Calculated properties

## SbI2F6 (P-1)
r2SCAN+rVV10 results
volume per atom: 19.3 Å3/atom

## K$_3$VO$_3$Se (P2$_1$/m)
DFT-r2SCAN results
volume per atom: 22.0 Å3/atom

## TmOs$_2$Si$_2$ (I4/mmm)
DFT-r2SCAN results
volume per atom: 16.4 Å3/atom

## Ca$_3$Y$_5$S$_8$ (R$\bar{3}$m)
DFT-r2SCAN results
volume per atom: 21.6 Å3/atom

## Ba(BF$_4$)F (Pmn2$_1$)
DFT-r2SCAN results
volume per atom: 13.6 Å3/atom

## Sr3LaV4O12 (I4/m)
r2SCAN+U results
volume per atom: 11.6 Å3/atom

## K$_2$CuV$_2$O$_8$ (P2$_1$)
r2SCANh results
volume per atom: 15.5 Å3/atom

## V$_3$Hf$_4$Ga (Pmmm)
MACE-MPA-0 (machine-learned potential) results
volume per atom: 18.0 Å3/atom